Computed values

## Nb5SiSb2 [I4/mcm], (101) surface
r²SCAN+rVV10 results
E_vac − EF: 4.3 eV

## SrNiZn3 [Cmcm, #63]
r²SCAN results
E_f: -0.2 eV per atom

## NaLaTi2O6 [Cmcm, #63]
r²SCAN results
computed Eg (direct): 2.42 eV

## Ca3AgGa2 [P4/mmm, #123]
r²SCAN results
DOS at EF: 0.47 per eV per atom

## Be2GeSiP4 [I-4, #82], point defect Va(Si), growth conditions most conducive to defect formation
r²SCAN with HSE06 band edges results
charge-state +2 formation energy (EF at the VB maximum): 1.59 eV
charge-state +1 formation energy (EF at the VB maximum): 1.70 eV
charge-state 0 formation energy (EF at the VB maximum): 2.23 eV
charge-state -1 formation energy (EF at the VB maximum): 4.53 eV

## Ra2NiTe3O12 [R-3m, #166]
HSE06 results
computed Eg (direct): 2.82 eV
computed band gap in the presence of spin-orbit coupling: 2.82 eV

## VO(S2O7)(SO4) [P-1, #2]
r²SCAN+rVV10 results
average QTAIM charge of V: 2.33 e
average QTAIM charge of S: 4.01 e
average QTAIM charge of O: -1.20 e

## YPd6Zn5 [Cmmm, #65]
r²SCAN results
reflectivity at 450 nm: 48 %
reflectivity at 550 nm: 51 %
reflectivity at 633 nm: 59 %
reflectivity at 650 nm: 61 %

## Ba2PtGaN [P21/m]
r²SCAN+rVV10 results
real relative permittivity (n² − k²) at 633 nm: 10
ε2 at 633 nm: 5.0

## LaPt2Ga3 [Cmcm, #63]
r²SCAN results
minimum Pt–Ga interatomic distance: 2.51 Å
dNN(Ga–Ga): 2.52 Å
minimum La–Ga interatomic distance: 3.21 Å

## Ni3Pt2 [P21/m]
r²SCAN results
plasma frequency: 5.46 eV
rms Fermi velocity ⟨v_F²⟩^(1/2): 4.43 ×10⁵ m/s
resistivity–mean free path product (ρλ): 8.80 ×10⁻¹⁶ Ω m²
ωp,min: 4.68 eV
maximum plasma frequency: 6.56 eV
ρλ along the most favorable axis: 6.18 ×10⁻¹⁶ Ω m²

## ScNi4In [F-43m, #216]
r²SCAN results
unscreened plasma frequency ωp from the r²SCAN functional: 3.55 eV
r2SCAN square-wire resistivity ρ (w = 8 nm, T = 300 K): 35.9 μΩ-cm
Ziman resistivity ρe-ph at T = 77 K (r²SCAN): 3.46 μΩ-cm
τ_Drude (300 K, r2SCAN): 16.5 fs
temperature coefficient of the phonon-limited resistivity at 300 K: 0.367 % per K
r2SCAN electrical resistivity anisotropy ratio (max/min): 1.00